Simulation summary

| crystal | symmetry | case | theory | perpendicular strain ε⊥ along the (110) normal [%] |
|---|---|---|---|---|
| rutile-type ruthenium oxide | - | (110) in-plane biaxial strain of +1% | r2SCAN | -0.479 |
| intermetallic Ta6Mo | No. 139 | (110) in-plane biaxial strain of -4.5% | r2SCAN | 5.359 |